* Ti3P-type Nb3Si, at T = 600 K: DFT (r2SCAN) (remark: metallic, and in good metals electrons carry most of the heat; by PBEsol, their part is 6.6 W/(m K) at 300 K; the lattice part leaves out scattering by electrons, so may be too high) κL along a 5.0 W/mK, lattice thermal conductivity κl in the b direction 5.0 W/mK, c-axis phonon thermal conductivity kph 5.5 W/mK
* Sr2CrTiO6 in C2/m: r²SCAN+U K/μ 1.69, longitudinal sound velocity vL 7.94 km s⁻¹, shear-wave speed cs 4.56 km s⁻¹, mean acoustic wave velocity 5.07 km s⁻¹, Debye temperature (ΘD) 668 K, minimum phonon thermal conductivity 1.9 W/mK